Computed values

crystal & symmetry & functional & remark & theoretical E_gap [eV] \\
\hline
PrAuGe & P63mc & optPBE-vdW & - & 0.00 \\
LiNdSn & P63mc & HSE06 & 4f levels left out & 0.00 \\